Calculated properties

Crystal, Space group, Case, Theory, Result
monoclinic K2InAlSn4, Cc, temperature: 300, Boltzmann equation in r2SCAN+rVV10, "mean lattice thermal conductivity at 300 K by the Boltzmann equation in r2SCAN 1.11 W/(m K); lattice thermal conductivity in its worst direction at 300 K by the Boltzmann equation in r2SCAN 1.04 W/(m K); ratio of the best direction's lattice thermal conductivity to the worst's at 300 K by the Boltzmann equation in r2SCAN 1.18; mean width of the phonons, as a share of their frequency, at 300 K by the Boltzmann equation in r2SCAN 2.81 %; share of the lattice thermal conductivity that is tunnelling between modes at 300 K by the Boltzmann equation in r2SCAN 12.77 %"
orthorhombic Sr2IrAuAl4, Amm2, -, r²SCAN, permittivity at 633 nm (ε1) -5.1; permittivity at 633 nm (ε2) 11
monoclinic ScSbO4, P21/c, "neutral antimony vacancy, 24-atom simulation cell", r²SCAN, net spin moment of the cell 5 μB; largest spin moment on one atom 1.120 μB
orthorhombic Ba2IrO3, Immm, -, r²SCAN, colour CIELAB (L*) 63; colour CIELAB (a*) 12; colour CIELAB (b*) 25; colour CIELAB (C*) 28